Simulation summary

With r²SCAN, we obtain for MoV2Ge6 (C222) an elastic constant (C44) of 115 GPa, an elastic constant (C55) of 118 GPa and an elastic constant (C66) of 112 GPa.
Calculations on a CH3NH3AsO2·H2O(001) slab (P2_1) (top layer H, then 2 H (out of 3 H) and C, from the bulk band edges) with r²SCAN+rVV10 yield a surface ionization energy of 4.56 eV.
With r²SCAN, we obtain for EuKPO4 (Pnma) an elastic constant (C44) of 12.5 GPa, an elastic constant (C55) of 35.2 GPa and an elastic constant (C66) of 39.6 GPa.
With r²SCAN+D3(BJ), we obtain for YInGe2O7 (C2) a static dielectric constant of 10.5.
Calculations on SnCdSe2 (P4/mmm) with BEEF-vdW yield a density of states within about 0.2 eV of the Fermi level of 0.196 states/eV per atom.
Calculations on CdK2CsBr5 (I4/mcm) with r²SCAN+rVV10 shifted to the HSE06 gap yield a refractive index at long wavelengths of 1.75, an electronic permittivity of 3.05, a refractive index at 589 nm of 1.78, a birefringence at long wavelengths of 0.026, a birefringence at 589 nm of 0.029 and a Abbe number of 31.
Calculations on La3Si2O7Cl3 (P21) with r²SCAN yield a formation energy of -3.32 eV per atom.
Calculations on La2Ni3 on InGaP2(110) with r²SCAN yield an interface energy of -2.14 J/m².
Calculations on the Rh(111)/Ta2O5(100) (B-type pentoxide structure) interface with r²SCAN+rVV10 with HSE06 band edges yield an electron barrier of 1.15 eV.
With DD-RSH-CAM, we obtain for Sn2O3 (R-3) a calculated band gap by DD-RSH-CAM of 3.87 eV.
With r²SCAN, we obtain for Au6ScY (C2/m) a unscreened plasma energy of free electrons of 5.46 eV, a least unscreened plasma energy over polarisations of 4.94 eV, a lowest plasmon of 11.41 eV, a plasmonic quality −ε1/ε2 at 633 nm of 0.34, a sunlight absorbed by an opaque piece of 36 % and a daylight through a 10 nm film of 38 %.
Calculations on a F substitutional on S (FS) in In2Ag2Te3S (C2) with r²SCAN+rVV10 with HSE06 band edges yield a transition level above valence band (+1/-1) of 0.81 eV and a transition level below conduction band (+1/-1) of 0.25 eV.
With r²SCAN+rVV10, we obtain for RhWNb6 (Pm-3) a density of states within about 0.4 eV of the Fermi level of 0.934 states/eV per atom.
With GLLB-SC, we obtain for Cd4BeMgSe6 (P3m1) a hole mass (harmonic mean over directions) of 0.374 m_e.
With r²SCAN+U shifted to the HSE06 gap, we obtain for ULiCl4 (I4_1/a) a refractive index at long wavelengths of 1.83, an electronic permittivity of 3.36, a refractive index at 589 nm of 1.87, a birefringence at long wavelengths of 0.030, a birefringence at 589 nm of 0.036 and a Abbe number of 28.
Calculations on RhTi2 (I4/mmm) with SCAN yield a density of states within about 0.2 eV of the Fermi level of 0.420 states/eV per atom and a mean Fermi velocity of 4.362 10⁵ m/s.
With r²SCAN, we obtain for Rh6MgSi4 (P-6m2) a permittivity at 633 nm (ε1) of 3.3 and a permittivity at 633 nm (ε2) of 19.
Calculations on Ca6RhAg5 (Cmmm) with r²SCAN yield a states at the Fermi level of 0.58 per eV per atom.
With optB88-vdW, we obtain for carbon diselenide (P4_2/mnm) a formation energy of 0.70 eV per atom.
With HSE06 + SOC, we obtain for hole carriers in dilithium biphenyldicarboxylate (P2_1/c) (remark: The holes are so heavy that they may hop rather than move in bands, which the calculation assumes) a highest power factor over relaxation time (300 K) of 3.5 ×10¹⁰ W/(m K² s), a highest power factor over relaxation time (600 K) of 2.9 ×10¹⁰ W/(m K² s) and a highest power factor over relaxation time (900 K) of 2.9 ×10¹⁰ W/(m K² s).
Calculations on the LaTe–InAlAs2(001) interface with r²SCAN yield an interface energy of 0.44 J/m².
Calculations on In3Rh2Hf3 (P-62m) with PBEsol + SOC yield an electron phonon coupling lambda of 0.34, a three lowest branches share of lambda of 21 %, a superconducting temperature of 0.00 K, a superconducting temperature anisotropic of 0.00 K, a Sommerfeld coefficient with phonon enhancement of 11 mJ/(K² mol of formula units) and a states of both spins at Fermi level of 0.44 per eV per atom.
With r²SCAN+U and HSE06, we obtain for CoCa2SbO6 (P2_1/c) a highest polar longitudinal frequency of 738 cm-1.
Calculations on Ga4IrRh2 (Cmmm) with r²SCAN yield a states at the Fermi level per eV per atom of its element (Rh 4d) of 0.52, a states at the Fermi level per eV per atom of its element (Ir 5d) of 0.40, a states at the Fermi level per eV per atom of its element (Ga 4s) of 0.032 and a states at the Fermi level per eV per atom of its element (Ga 4p) of 0.23.
With HSE, we obtain for Al3InAs2Sb2 (R3m) ((0001) biaxial strain, ε = +3%) a strain normal to the (0001) plane of -1.480 %.
With r²SCAN shifted to the HSE06 gap, we obtain for aluminate sodalite Al6Sr4O12Se an onset of direct absorption at 10 per μm of 5.31 eV, a direct absorption at 589 nm of 0.00 per μm and an efficiency of an ideal solar cell 0.5 μm thick by direct absorption of 0.0 %.
Calculations on Ca2Ag (I4/mcm) with r²SCAN yield a resistivity times mean free path, ρλ (along c) of 13.88 10⁻¹⁶ Ω m².
Calculations on Nb2FeNiLaCa2SrO12 (Cc) with r²SCAN yield a largest atomic moment of 3.77 μB, a magnetisation of 0.00 T and a lead of parallel spins over the best other order of -98 meV per magnetic atom.
Calculations on an In4PdLa(112) slab (Cmcm) (top layer In, then Pd) with r²SCAN yield a work function of 3.98 eV.
With r²SCAN, we obtain for AlZnLa3S7 (P6_3) (remark: signs depend on the cell's orientation) a second-harmonic coefficient (d31) of -2.81 pm/V and a second-harmonic coefficient (d33) of 1.19 pm/V.
With GGA-PBEsol, we obtain for NiLaO3 (R-3c) (remark: the magnetic order is undecided) a largest atomic moment of 0.12 μB, a magnetisation of 0.03 T, a size of the spin polarisation at Fermi level of 21 % and a lead of parallel spins over the best other order of 1 meV per magnetic atom.
With r²SCAN+rVV10, we obtain for PdTeO4 (P2/m) a bulk modulus of 65 GPa.